Crystal & Symmetry & Functional & Result \\
\hline
NbPd2Zn & P4/mmm & r2SCAN meta-GGA & unit cell volume 60.00 Å³; number of atoms in the cell 4; volume per atom 15.00 Å³ \\
RuPt$_4$NiSi$_4$ & Amm2 & PET-OMat-S (machine-learned potential) & unit cell volume 289.7 Å³; number of atoms in the cell 20 \\
CsAu & P-6m2 & HSE06 hybrid DFT & unit cell volume 101.5 Å³; number of atoms in the cell 2 \\
K3OCl & R-3c & r2SCAN meta-GGA & unit cell volume (hexagonal axes) 804.0 Å³; number of formula units Z 6 \\
CaZnGa$_3$ & I4mm & r2SCAN meta-GGA & unit cell volume 190.9 Å³; number of formula units Z 2 \\
In$_4$Al$_2$P$_3$Sb$_3$ & Cm & DFT (PBE) & unit cell volume (Z = 2) 693.0 Å³ \\
LiRhS$_2$ & P$\bar{3}$m1 & PET-OMat-S (machine-learned potential) & unit cell volume (Z = 1) 63.56 Å³; volume per atom 15.89 Å³ \\
NaHS (sodium hydrosulfide) & P2$_1$/m & PET-MAD-S 1.6+D3(BJ) (machine-learned potential) & unit cell volume 98.46 Å³; number of atoms in the cell 6 \\
ZrTiPd & P4/mmm & PET-OMat-S (machine-learned potential) & unit cell volume (Z = 2) 109.2 Å³; volume per atom 18.20 Å³ \\
Gd$_8$AgGa$_7$O$_{24}$ & P1 & r2SCAN meta-GGA & unit cell volume (80 atoms) 917.6 Å³ \\
Ti3Ru3C4 & P3m1 & DFT (PBEsol) & unit cell volume 120.2 Å³; number of atoms in the cell 10 \\
BaCuAmO$_2$(BO$_3$) & P4bm & r2SCAN meta-GGA & unit cell volume 226.4 Å³; number of formula units Z 2; volume per atom 12.58 Å³ \\
scheelite strontium tungstate & - & DFT-LDA & unit cell volume 333.6 Å³; number of atoms in the cell 24 \\
NiB$_3$ & Fmmm & r2SCAN meta-GGA & unit cell volume 490.2 Å³; number of atoms in the cell 64 \\
YAg$_2$GaSi & Cmcm & HSE06 hybrid DFT & unit cell volume 381.2 Å³; number of formula units Z 4; volume per atom 19.06 Å³ \\
ordered Hf$_{0.5}$Zr$_{0.5}$Si$_2$ & P$\bar{1}$ & vdW-DF2 & unit cell volume 213.7 Å³; number of atoms in the cell 12; volume per atom 17.80 Å³ \\